DFT results

Crystal & Symmetry & Functional & Result & measured \\
\hline
double perovskite Ba2NbO6Y & - & PBE & density 5.96 g/cm³; energy above competing phases -35 meV/atom; cohesive energy 6.47 eV/atom & density 6.11 g/cm³ \\
Br2MgO6 & P21/c, no. 14 & r2SCAN & density 3.52 g/cm³; energy above competing phases 131 meV/atom; cohesive energy 2.92 eV/atom & - \\
Br4PtTl2 & P4/mmm, no. 123 & rev-vdW-DF2 & density 6.46 g/cm³; energy above competing phases 53 meV/atom & - \\
antiperovskite La3NSn & - & r²SCAN+rVV10 & density 6.92 g/cm³; cohesive energy 5.38 eV/atom; states at Fermi level 0.62 per eV per atom & - \\
Au2Gd3In3Pd4 & I4/mmm, no. 139 & r2SCAN & density 11.19 g/cm³; energy above competing phases 24 meV/atom; cohesive energy 4.33 eV/atom; states at Fermi level 0.50 per eV per atom & - \\
BrIrSe & F-43m, no. 216 & r²SCAN+D4 & density 7.97 g/cm³; energy above competing phases 49 meV/atom & - \\
LaNi2Pt3 & P6/mmm, no. 191 & r2SCAN & density 13.84 g/cm³; energy above competing phases -15 meV/atom; cohesive energy 5.76 eV/atom; states at Fermi level 0.76 per eV per atom & - \\
AlNaS6Si2 & Cc, no. 9 & r2SCAN & density 2.13 g/cm³; energy above competing phases 8 meV/atom; cohesive energy 4.20 eV/atom & - \\
CI3Y3 & P21/m, no. 11 & r²SCAN+rVV10 & density 5.58 g/cm³; energy above competing phases -5 meV/atom; cohesive energy 4.82 eV/atom; states at Fermi level 0.24 per eV per atom & - \\
MnNa2S4Sn & P2/m, no. 10 & PBE & density 3.51 g/cm³; energy above competing phases 30 meV/atom; cohesive energy 3.45 eV/atom; states at Fermi level 0.27 per eV per atom & - \\
Au6Cu11Na2 & R-3m, no. 166 & r2SCAN & density 11.06 g/cm³; energy above competing phases 64 meV/atom; cohesive energy 3.52 eV/atom; states at Fermi level 0.27 per eV per atom & - \\
orthorhombic Cu2GeSe3 & Imm2 & r2SCAN & density 5.60 g/cm³; energy above competing phases 12 meV/atom; cohesive energy 3.50 eV/atom; states at Fermi level 0.12 per eV per atom & density 5.65 g/cm³ \\
CoHf3Te6 & R-3, no. 148 & r2SCAN & density 8.34 g/cm³; energy above competing phases 98 meV/atom; cohesive energy 4.54 eV/atom; states at Fermi level 0.35 per eV per atom & - \\
CoO6V2 & P-1, no. 2 & r²SCAN+U & density 3.22 g/cm³; energy above competing phases 14 meV/atom & - \\
CoMn5N4 & P4/mmm, no. 123 & r2SCAN & density 6.29 g/cm³; energy above competing phases 39 meV/atom; cohesive energy 4.49 eV/atom; states at Fermi level 0.29 per eV per atom & - \\
Al4CaHMo2 & I4/mmm, no. 139 & r2SCAN & density 4.61 g/cm³; states at Fermi level 0.28 per eV per atom & - \\